## Ge$_{2}$SiO$_{6}$ [Cm]
r2SCAN+rVV10 results
unit cell volume: 389.5 Å³
number of atoms in the cell: 36